Calculated properties

We ran r2SCAN0 on Li₃AlF₆ (C2/m) and found that its net magnetization is 0.0 μB per atom.

We ran r2SCAN+U on Na₂Ni₃O₅ (P1̄) and found that its net magnetization is 0.0 μB per atom.

When Na2AgNiBr6 (P1) is calculated with r2SCAN+U+rVV10, the net magnetization is 0.0 μB per atom.

We ran LDA on TiPt₂Se₄Te₂ (P3̄m1) (uniaxial strain ε = -2% along [112̄0]) and found that its net magnetization is 0.0 μB per atom.